Computed values

Calculations on SrLa8 (I4/mmm) with DFT (r2SCAN) yield a Bader partial charge averaged over Sr sites of 0.98 e and a Bader partial charge averaged over La sites of -0.12 e.
With DFT (r2SCAN), we obtain for monoclinic Pd3Bi2As2 (palladium bismuth arsenide) (#14) a Bader partial charge averaged over Pd sites of -0.30 e, a Bader partial charge averaged over Bi sites of 0.48 e and a Bader partial charge averaged over As sites of -0.03 e.